Calculated properties

| formula | symmetry | system | theory | surface energy [J m⁻²] |
|---|---|---|---|---|
| YZr3N4 | Cmmm | (201) surface | DFT-r2SCAN | 1.46 |
| Ni3B | Pnma | (110) surface, no spin | DFT-r2SCAN | 2.57 |